AgCuPdO₂ in C2/m
functional: r2SCAN
mass per unit volume: 8.04 g/cm^3
energy relative to competing phases: 87 meV atom⁻¹
cohesive energy Ec: 3.79 eV per atom

ScAlMo2Sb2O12 in Cmmm
functional: r2SCAN+rVV10
mass per unit volume: 5.89 g/cm^3
cohesive energy Ec: 5.68 eV per atom

PbTcO₃ in R3̄c
functional: r2SCAN
mass per unit volume: 9.29 g/cm^3
energy relative to competing phases: 13 meV atom⁻¹
cohesive energy Ec: 5.02 eV per atom

MgHgSeTe in P3m1
functional: r2SCAN
mass per unit volume: 5.738 g/cm^3
average nearest-neighbor distance: 2.684 angstrom
unit-cell edge length a: 4.469 angstrom
c-axis lattice parameter: 21.66 angstrom
average nearest-neighbor distance at the 4-coordinate Mg site: 2.704 angstrom

NbZn5 in Cmmm
functional: r2SCAN
mass per unit volume: 7.92 g/cm^3
energy relative to competing phases: 39 meV atom⁻¹
cohesive energy Ec: 2.40 eV per atom
DOS at the Fermi level: 0.27 per eV per atom

KFeOS in Cmcm
functional: r2SCAN
mass per unit volume: 3.09 g/cm^3
energy relative to competing phases: -16 meV atom⁻¹
cohesive energy Ec: 4.27 eV per atom

Tl2GeSe3 in P-1
functional: r2SCAN
mass per unit volume: 6.51 g/cm^3
energy relative to competing phases: -2 meV atom⁻¹
cohesive energy Ec: 3.06 eV per atom
lab value: density 6.81 g/cm³ (triclinic, X-ray density)

Dy₂Se₂S in Immm
functional: r2SCAN+rVV10
mass per unit volume: 6.27 g/cm^3
energy relative to competing phases: 34 meV atom⁻¹